## Er3GaS6 in No. 36
DFT-r2SCAN results
remark: without LO-TO splitting
highest zone-center phonon frequency: 378 cm-1